HSE06 hybrid DFT run on orthorhombic AgGaSSe (space group I2_12_12_1) finished: volume of the conventional unit cell (16 atoms) = 372.3 Å³